Computed values

Compound	Space group	Method	Result
YPbPI2	P-6m2	PBE+D3(BJ)	unit cell volume (5 atoms) 207.7 Å³
SrAl2Te4	P4/nbm	r2SCAN	unit cell volume (14 atoms) 473.4 Å³; volume per atom 33.81 Å³
MgZn2O3	P3m1	rigid-ion Morse (force field)	cell volume (12 atoms) 141.2 Å³
Cs4CoS4	P-421c	r2SCAN	cell volume (Z = 2) 664.9 Å³
dhcp Cu	-	PBEsol	cell volume V 45.39 Å³; number of atoms in the cell 4
TaW7N8	Fmm2	PET-OMat-S (machine-learned potential)	unit cell volume (64 atoms) 668.7 Å³
AcScO2Se	P4mm	r2SCAN	conventional cell volume 102.3 Å³; number of atoms in the cell 5
MgAl2HfO6	R32	LDA	conventional cell volume (hexagonal axes, Z = 3) 273.2 Å³; volume per atom 9.106 Å³
PaSiSe	P4/nmm	r2SCAN	cell volume 129.8 Å³; number of formula units Z 2; volume per atom 21.63 Å³
BeS	Fm-3m	PBEsol	unit cell volume 96.70 Å³; number of formula units Z 4; volume per atom 12.09 Å³
Al2Sn2Se3S	Fmm2	LDA	cell volume 772.3 Å³; number of atoms in the cell 32; volume per atom 24.13 Å³
Fe16Ti7O32	P-4	r2SCAN+U	unit cell volume 624.2 Å³; number of atoms in the cell 55
NiO	F-43m	SevenNet-0 (machine-learned potential)	cell volume 104.9 Å³; number of formula units Z 4
Au3Ag2In4	P3m1	r2SCAN	unit cell volume 203.7 Å³; number of atoms in the cell 9; volume per atom 22.63 Å³
CoAuZn2	P4/mmm	r2SCAN	volume of the conventional unit cell (4 atoms) 55.08 Å³
BiSb2Te3	P-3m1	r2SCAN+rVV10	conventional cell volume 399.2 Å³; number of formula units Z 2
A15 Ta3Au	Pm-3n	PBEsol	unit-cell volume (Z = 2) 138.7 Å³
body-centered cubic Li	-	PBE+D3(BJ)	volume of the conventional unit cell (2 atoms) 36.71 Å³
ZrAlC2	P4/mmm	r2SCAN	cell volume V (4 atoms) 46.80 Å³; volume per atom 11.70 Å³
CuP2O6	C2/c	r2SCAN+U+rVV10	unit cell volume 851.8 Å³; number of formula units Z 8
Y4HgS2	Cmcm	r2SCAN	unit-cell volume 693.3 Å³; number of formula units Z 4
Na4Se3S	P3m1	PET-OMat-S (machine-learned potential)	unit-cell volume 201.6 Å³; number of formula units Z 1
Ca2AgInS4	Cm	PBEsol	volume of the conventional unit cell (16 atoms) 421.2 Å³
Al2CTe	I-42d	HSE06+D3	conventional cell volume 286.2 Å³; number of atoms in the cell 16
RuCuZnSn	F-43m	HSE06	unit cell volume 239.3 Å³; number of formula units Z 4; volume per atom 14.96 Å³
Ru3Ir2NiAl2	P4/mmm	r2SCAN	cell volume V (8 atoms) 105.7 Å³
SrMg2Sb2	P-3m1	PBE	conventional cell volume 153.8 Å³; number of formula units Z 1
Pt2AgS3	P-3m1	HSE06	unit-cell volume (Z = 2) 228.5 Å³; volume per atom 19.04 Å³
Hf2NbV5S12	P1	r2SCAN	unit cell volume (20 atoms) 396.6 Å³
half-Heusler NbFeBi	F-43m	PBEsol	cell volume V (Z = 4) 216.7 Å³; volume per atom 18.06 Å³
La2Rh4NiPtB2	I4/mmm	optB88-vdW	conventional cell volume 312.7 Å³; number of formula units Z 2
GeTi4C4Sn	I-4	r2SCAN	volume of the unit cell 308.6 Å³; number of formula units Z 2